Calculated properties

| Crystal | Symmetry | System | Method | Remark | Result |
|---|---|---|---|---|---|
| CaFe2O4-type BaGd$_2$O$_4$ | - | - | r²SCAN | - | principal component of the electric field gradient at the barium site -8.30 ×10²¹ V/m²; asymmetry parameter η of the Ba EFG tensor 0.07; Ba quadrupolar coupling constant C$_Q$ (absolute value) 47.4 MHz; highest Ba NQR frequency 23.7 MHz |
| Cs2ReO2F4 | C2/m | - | HSE | - | computed VBM–CBM gap 3.33 eV |
| ordered Rb$_{0.25}$K$_{0.5}$Na$_{0.25}$I | No. 10 | - | r²SCAN+rVV10 | - | average Bader charge of Rb 0.80 e; average Bader charge of K 0.83 e; average Bader charge of Na 0.88 e; average Bader charge of I -0.84 e |
| Na$_2$Li(NH$_2$)$_3$ | No. 84 | missing Li atom | r²SCAN with HSE06 band edges | further charges may be stable | acceptor level (0/-) above E$_v$ 1.64 eV; acceptor level (0/-) below E$_c$ 2.35 eV |
| Fm-3m ThP(100) on P42/nmc HfO2(001) | - | - | r²SCAN+rVV10 | this method failed a lab check: work of separation | work per unit area to separate the interface into two free surfaces 1.08 J m-2 |
| ordered Ta$_2$In$_{0.5}$Al$_{0.5}$C | No. 187 | - | r²SCAN | - | unscreened Drude plasma energy 4.70 eV; lowest bare plasma energy over all polarisations 2.43 eV; lowest bulk plasmon energy 19.63 eV; solar absorptance α$_s$ (opaque) 47 %; visible transmittance T$_{vis}$ at a film thickness of 10 nm 32 %; hyperbolic bandwidth 0.06 eV |
| TmTe$_2$ | No. 129 | - | r²SCAN+rVV10 | - | DOS at the Fermi level 0.15 per eV per atom |
| KGeAsSe3 | P21/m | - | r²SCAN+rVV10 | - | energy above the ground-state hull 95 meV/atom; cohesion energy 3.21 eV/atom; mass density 4.39 g/cm³ |
| C$_{14}$H$_{16}$CdN$_2$O$_6$ | No. 14 | - | r²SCAN+rVV10 | - | hole DOS mass m$_{dh}$ 4.1 mₑ; effective density of states in the valence band at 300 K 2.1e+20 per cm³; energy offset between the first and second valence bands 0.02 eV |
| Cu2ZnSiTeS3 | Cm | at 300 K | r²SCAN | - | lattice thermal conductivity κ$_L$ 5.6 W/m-K; κ$_L$ (isotopically pure) 5.7 W/m-K; phonon thermal conductivity for a grain size of 100 nm 2.4 W/m-K; lattice thermal diffusivity 3.0 mm²/s; isochoric heat capacity per unit volume 1.88 MJ/(m³ K); mode-heat-capacity-weighted average anharmonic linewidth as a percentage of frequency 2.9 |
| LiBiO$_2$(OH)$_2$ | No. 15 | - | r²SCAN+rVV10 | - | bulk modulus K 52 GPa |
| AgTiO(PO$_4$) | No. 15 | - | r²SCAN | - | formation energy per atom -2.36 eV/atom |
| FeSn(PO$_4$)$_2$(001) surface | No. 11 | outermost layer O, subsurface P | r²SCAN+U | - | sphere-integrated magnetisation of the outermost iron atoms 3.39 μB |
| CaMg5Ta2O2N6 | Pc | - | GGA-PBEsol | - | bulk modulus K 145 GPa |
| Ca$_3$Ag$_3$Sb$_2$P | No. 189 | - | HSE | - | computed VBM–CBM gap 0.00 eV |
| La3Nb2N6 | I4/mmm | - | r²SCAN | - | mean Bader atomic volume of lanthanum 19.2 Å^3; mean Bader atomic volume of niobium 11.4 Å^3; mean Bader atomic volume of nitrogen 14.5 Å^3 |
| LiInSbS4 | Imma | - | HSE | - | computed SOC-corrected band gap 0.00 eV |
| Hf$_4$N$_5$(130) surface | No. 87 | - | r²SCAN | - | E$_{surf}$ 1.39 J m-2 |
| InMoO$_4$F | No. 12 | - | r²SCAN | - | effective mass of electrons along the crystallographic b axis 1.7 mₑ; electron effective mass at 6° from [101] 5.5 mₑ; electron effective mass at 11° from [10$\bar{1}$] 7.0 mₑ |
| CsSrBi | No. 129 | at p = 2 GPa | r²SCAN | doubtful | hole effective mass (harmonic mean over directions) 0.857 mₑ |
| La3AgO | Pnma | - | r²SCAN+rVV10 | - | principal component of the electric field gradient at the silver site 4.61 ×10²¹ V/m²; asymmetry parameter η of the Ag EFG tensor 0.85; principal component of the electric field gradient at the oxygen site 0.83 ×10²¹ V/m²; asymmetry parameter η of the O EFG tensor 0.58; O quadrupolar coupling constant C$_Q$ (absolute value) 0.513 MHz; highest O NQR frequency 0.146 MHz |
| a-Ge$_{31}$As$_{26}$Se$_{20}$S$_{23}$ (at.%) | - | - | r²SCAN | a learned potential made the glass | static dielectric constant ε$_0$ 12.215 |
| Cd3BeS4 | P-43m | S on Cd's site | DD-RSH-CAM | further charges may be stable | triple donor level (3+/2+) above E$_v$ 0.50 eV; triple donor level (3+/2+) below E$_c$ 2.79 eV; double donor level (2+/+) above E$_v$ 0.76 eV; double donor level (2+/+) below E$_c$ 2.54 eV; donor level (+/0) above E$_v$ 1.14 eV; donor level (+/0) below E$_c$ 2.16 eV |
| ordered SrSn$_{0.5}$Ge$_{0.5}$ | No. 11 | - | r²SCAN | - | stiffness coefficient c$_{11}$ 68.9 GPa; stiffness coefficient c$_{12}$ 21.3 GPa; stiffness coefficient c$_{13}$ 23.1 GPa; stiffness coefficient c$_{22}$ 73.9 GPa; stiffness coefficient c$_{23}$ 23.0 GPa; stiffness coefficient c$_{33}$ 72.8 GPa |